r2SCAN meta-GGA predicts that the (010) surface of EuCuGa2 in Cmcm (remark: on (010), C next to Eu, H to Eu and Ga) has a dissociation barrier of adsorbed CH4 (r2SCAN) of 0.88 eV, a kinetic barrier to dissociative adsorption of CH4 gas with the r2SCAN meta-GGA of 0.692 eV, a CH4 dissociated-state energy with the fragments next to each other (r2SCAN meta-GGA) of 0.10 eV and a CH4 dissociation TS energy (r2SCAN) of 0.69 eV.